Computed values

crystal  space group  functional  reflectance dip wavelength [nm]  R_min at the reflectivity dip [%]
Y2Cu2Ag  P4/mbm  r²SCAN  450  33
Ca2ZnSn  Fm-3m  r²SCAN  490  46